Calculations on D022 Al3V with GGA-PBE yield a volume of the unit cell of 117.8 Å³ and a number of atoms in the cell of 8.
Calculations on Al3P2As (Pmm2, no. 25) with PET-OMAD-S (machine-learned potential) yield a conventional cell volume (12 atoms) of 254.7 Å³.
With r²SCAN, we obtain for MgYAsO (P4/nmm, no. 129) a unit cell volume (Z = 2) of 147.0 Å³.
Calculations on ordered Cs0.5K0.5VCl3 (Pmmn, no. 59) with r²SCAN+rVV10 yield a unit cell volume of 504.6 Å³, a number of atoms in the cell of 20 and a volume per atom of 25.23 Å³.
Calculations on Cu2PtY3CdMg2 (Amm2, no. 38) with MS-B86bl yield a unit cell volume of 388.4 Å³, a number of atoms in the cell of 18 and a volume per atom of 21.58 Å³.
With MACE-MPA-0 (machine-learned potential), we obtain for AlScN2 (P4/nmm, no. 129) a conventional cell volume of 82.05 Å³ and a number of formula units Z of 2.
Calculations on CuZnPt7 (P312, no. 149) with GGA-PBEsol yield a unit-cell volume of 130.2 Å³ and a number of formula units Z of 1.
With r²SCAN, we obtain for Pt4PrB (P6/mmm, no. 191) a unit cell volume (12 atoms) of 199.2 Å³.
Calculations on LuScO3 (P3m1, no. 156) with GGA-PBE yield a volume of the conventional unit cell (5 atoms) of 61.08 Å³.
With rVV10, we obtain for GeScSbS4 (R3m, no. 160) a unit cell volume (hexagonal axes, Z = 3) of 483.7 Å³.
Calculations on C13H16N2O4 (P-1) with r²SCAN+rVV10 yield a unit-cell volume (70 atoms) of 623.0 Å³ and a volume per atom of 8.900 Å³.
With r²SCAN+U, we obtain for NbGaSr2O6 (I4/m, no. 87) a cell volume V (20 atoms) of 245.2 Å³ and a volume per atom of 12.26 Å³.
Calculations on ordered Hf0.75Zr0.25N (I4/mmm, no. 139) with PET-OMat-S (machine-learned potential) yield a conventional cell volume of 188.3 Å³ and a number of atoms in the cell of 16.
Calculations on NbZrHf4Sc2N8 (P4/mmm, no. 123) with r²SCAN yield a unit cell volume of 183.0 Å³ and a number of formula units Z of 1.
With rev-vdW-DF2, we obtain for MgCdS2 (P4/mmm) a volume of the unit cell of 76.65 Å³ and a number of atoms in the cell of 4.
With PET-MAD-S 1.6 (machine-learned potential), we obtain for Pt10SnPb (Pmmm) a unit cell volume (12 atoms) of 195.6 Å³.
Calculations on CoMn3La2Ge4 (C222, no. 21) with GGA-PBEsol yield a unit cell volume (Z = 2) of 344.9 Å³.
Calculations on cubic perovskite TiSrO3 with PET-MAD-S 1.6+D3(BJ) (machine-learned potential) yield a conventional cell volume (Z = 1) of 58.99 Å³ and a volume per atom of 11.80 Å³.
Calculations on Ti2HgZnO6 (R3, no. 146) with MACE-MPA-0 (machine-learned potential) yield a unit cell volume (hexagonal axes) of 349.3 Å³ and a number of formula units Z of 3.
Calculations on Pb2SnTiO6 (P4/mmm) with revTPSS yield a unit cell volume of 129.0 Å³ and a number of formula units Z of 1.
With r²SCAN, we obtain for CrFe2CuS5 (P2_1/c, no. 14) a cell volume V of 679.3 Å³ and a number of formula units Z of 4.
Calculations on CaCN2 (R-3m, no. 166) with r²SCAN yield a unit cell volume (hexagonal axes, 12 atoms) of 173.5 Å³.
Calculations on Sc4Sb3Se (Cmmm, no. 65) with MACE-MPA-0 (machine-learned potential) yield a unit-cell volume of 390.3 Å³ and a number of atoms in the cell of 16.
With r²SCAN+rVV10, we obtain for RuOF3 (Immm) a unit cell volume (10 atoms) of 115.0 Å³.
With r²SCAN+D4, we obtain for GaSeCl (Pnnm, no. 58) a conventional cell volume (12 atoms) of 304.1 Å³.
With r²SCAN, we obtain for PtNi2 (C2/m, no. 12) a unit cell volume (Z = 4) of 150.0 Å³.
With r²SCAN, we obtain for Zr7C2 (R3m, no. 160) a unit cell volume (hexagonal axes, 216 atoms) of 4225 Å³.
With MACE-MPA-0 (machine-learned potential), we obtain for S (P3121) (remark: doubtful: it relaxed to a cell whose proportions differ from the given one's by over 8%) a volume of the unit cell (3 atoms) of 112.2 Å³.
Calculations on AlZnCa (P-62m, no. 189) with r²SCAN+SOC yield a volume of the unit cell (Z = 3) of 190.6 Å³.
With rVV10, we obtain for NiSbTe (P3m1, no. 156) a conventional cell volume of 71.27 Å³ and a number of formula units Z of 1.
With DFT-LDA, we obtain for Ba2HfTiRh2As4 (C222) a volume of the unit cell (20 atoms) of 431.4 Å³.
Calculations on AuPt (P-6m2, no. 187) with MACE-MPA-0 (machine-learned potential) yield a volume of the conventional unit cell of 33.64 Å³ and a number of formula units Z of 1.